{"formula": "CeOs4P12", "sg": "Im-3", "xc": "DFT (r2SCAN)", "E_above_hull [meV per atom]": 0.0, "cohesive energy [eV atom⁻¹]": 5.25, "ρ_calc [g/cm³]": 7.98, "formation energy with SOC [eV atom⁻¹]": -0.707}
{"formula": "orthorhombic CuY2RbTe4", "sg": "Cmcm", "xc": "r2SCAN+rVV10", "E_above_hull [meV per atom]": 6, "cohesive energy [eV atom⁻¹]": 4.32, "ρ_calc [g/cm³]": 5.49, "formation energy with SOC [eV atom⁻¹]": -1.355}
{"formula": "rhombohedral HoTlS2", "sg": "R-3m", "xc": "r2SCAN+rVV10", "remark": "4f levels left out", "E_above_hull [meV per atom]": 0.0, "ρ_calc [g/cm³]": 7.09, "formation energy with SOC [eV atom⁻¹]": -1.704}
{"formula": "monoclinic Mg3La8", "sg": "C2/m", "xc": "DFT (r2SCAN)", "E_above_hull [meV per atom]": 21, "cohesive energy [eV atom⁻¹]": 3.38, "ρ_calc [g/cm³]": 5.17}